With HSE06, we obtain for C<sub>11</sub>H<sub>23</sub>Cl<sub>2</sub>NSi<sub>2</sub>Ti (P-1) a calculated E<sub>g</sub> (direct) of 3.42 eV and a calculated electronic band gap E<sub>g</sub> with SOC included of 3.39 eV. Calculations on the (10-1) surface of tantalum sulfide Ta<sub>3</sub>S<sub>5</sub> (P1) (terminated by a half-occupied layer of Ta, with 5 S beneath) with r2SCAN yield a workfunction of 4.83 eV. With r2SCAN, we obtain for Sr2Pd3Ga (P63/mmc) a ρλ figure of merit along the worst transport axis of 20.9 ×10⁻¹⁶ Ω m². Calculations on a neutral Ca vacancy in CaAl2O(BO3)2 (R-3c) (Ca-rich) with r2SCAN yield a formation energy of the unrelaxed defect of 12.35 eV and a variation of the total magnetic moment of 2 μ_B.